Calculated properties

WC predicts that ZrHfMo in P3m1 has a density of states within about 0.2 eV of the Fermi level of 1.006 states/eV per atom.